Computed values

intermetallic Hf$_{5}$AgIn$_{4}$ [P4/mmm, No. 123] | PBEsol | density of states within about 0.2 eV of the Fermi energy: 0.612 states/eV per atom
Li2PuAt6 [P-31m] | r²SCAN+rVV10 | maximum integrated spin magnetization within an atomic sphere: 4.53 Bohr magnetons